Calculations on IrO2 (iridium oxide) (Pa-3, No. 205) with DFT (r2SCAN) yield a magnetic moment of 0.6 μB per formula unit.
Calculations on Rb2HfI6 (P-3) with rev-vdW-DF2 yield a M_tot per f.u. of 0.00 μ_B.
Calculations on Hg2V (I4/mmm, No. 139) with DFT (r2SCAN) (remark: doubtful: it relaxed to a cell whose proportions differ from the given one's by over 8%) yield a net moment of 0.00 μB/formula unit.
Calculations on PdPt2Cr (P4/mmm, No. 123) with DFT-LDA (remark: other calculations of this phase find no net moment) yield a total spin moment of 2.57 μB/formula unit.